{"formula": "Mg5Te4Se", "sg": "R3m", "xc": "HSE06+D3", "formation energy [eV per atom]": -1.1}
{"formula": "DyYGaAlO6(010) slab", "sg": "P-1, No. 2", "xc": "r²SCAN", "surface energy [J/m²]": 1.6}
{"formula": "YAgCu", "sg": "I4mm", "xc": "LDA", "volume [Å³ per atom]": 18}
{"formula": "Ba2Pt6ZnGe", "sg": "C2/m, No. 12", "xc": "r²SCAN", "resistivity times mean free path along worst axis [×10⁻¹⁶ Ω m²]": 68.3}
{"formula": "In3AsS3", "sg": "Cm, No. 8", "case": "uniaxial ε_[001] = +4.5%, ε⊥ = 0", "xc": "RS-DDH", "theoretical smallest direct gap [eV]": 1.048}
{"formula": "Y2Ni2Te", "sg": "P-6m2, No. 187", "case": "ε_biax = +2% in the (0001) plane", "xc": "GGA-PBEsol", "volume [Å³ per atom]": 22}
{"formula": "LaRu3B2", "sg": "P6/mmm, No. 191", "xc": "r²SCAN", "electrons per atom (filled shells, B 2p)": 2.3, "band centre from the Fermi level (filled shells, B 2p) [eV]": -3.64}
{"formula": "KTlIn2Te4", "sg": "I422, No. 97", "xc": "r2SCAN+rVV10", "field gradient Vzz (In) [×10²¹ V/m²]": -2.00, "field gradient's asymmetry (In)": 0.14, "quadrupole coupling size (In) [MHz]": 37.4, "highest NQR line (In) [MHz]": 6.21, "field gradient Vzz (Te) [×10²¹ V/m²]": -32.6, "field gradient's asymmetry (Te)": 0.42}
{"formula": "C5H6N4O", "sg": "P2_1, No. 4", "xc": "r2SCAN+rVV10", "distance to the next valence band [eV]": 0.00}
{"formula": "SnVS2", "sg": "R-3m", "xc": "r²SCAN", "remark": "metallic, and in good metals electrons carry most of the heat", "bulk over shear modulus": 2.40, "longitudinal sound speed [km/s]": 4.53, "transverse sound speed [km/s]": 2.34, "mean sound speed [km/s]": 2.62, "Debye temperature [K]": 285, "minimum lattice thermal conductivity [W/(m K)]": 0.68}
{"formula": "ordered Nb0.5Ta0.5", "sg": "Cmmm, No. 65", "case": "constrained to the NbMo lattice", "xc": "GGA-PBEsol", "density of states within about 0.2 eV of the Fermi level [states/eV per atom]": 1.288, "mean Fermi velocity [10⁵ m/s]": 5.810}
{"formula": "CuPt-ordered InAs0.5P0.5", "xc": "r2SCAN+rVV10 and r2SCAN", "mean electronic permittivity": 11.07}